First-principles data

With rSCAN, we obtain for LaBiO4 (space group C2/c) (remark: doubtful: it includes the strain energy of another functional's geometry) a formation energy of -2.2 eV per atom.